Within vdW-DF-cx, CrPdO2 delafossite is found to have a cell volume (hexagonal axes) of 130.4 Å³ and a number of formula units Z of 3. Within r2SCAN+rVV10, Al3FeZnCu2Te8 (Cmm2) is found to have a unit-cell volume of 1698 Å³ and a number of atoms in the cell of 60.